Calculations on Ag4MgY [C2/m] with r²SCAN yield an energy above the hull (EAH) of 53 meV per atom, an E_coh of 3.08 eV per atom, an electronic density of states at the Fermi level N(EF) of 0.42 per eV per atom, a band-structure Sommerfeld coefficient γ_band of 5.88 mJ/(mol K²) and a D_calc of 7.67 g cm⁻³. With r²SCAN, we obtain for Al6Cu2Pt [Immm] an energy above the hull (EAH) of 0.0 meV per atom, an E_coh of 4.36 eV per atom, an electronic density of states at the Fermi level N(EF) of 0.31 per eV per atom, a band-structure Sommerfeld coefficient γ_band of 6.66 mJ/(mol K²), a D_calc of 5.50 g cm⁻³ and an energy of formation including the spin-orbit interaction of -0.464 eV per atom. With r²SCAN, we obtain for CoMg2Cs3H9 [C2/m] an energy above the hull (EAH) of 15 meV per atom, an E_coh of 2.37 eV per atom, an electronic density of states at the Fermi level N(EF) of 0.05 per eV per atom, a band-structure Sommerfeld coefficient γ_band of 1.6 mJ/(mol K²) and a D_calc of 3.61 g cm⁻³. Calculations on AuLa3O [Pnma] with r2SCAN+rVV10 yield an energy above the hull (EAH) of 16 meV per atom, an E_coh of 5.47 eV per atom, an electronic density of states at the Fermi level N(EF) of 0.59 per eV per atom, a band-structure Sommerfeld coefficient γ_band of 6.95 mJ/(mol K²), a D_calc of 8.33 g cm⁻³ and an energy of formation including the spin-orbit interaction of -1.619 eV per atom.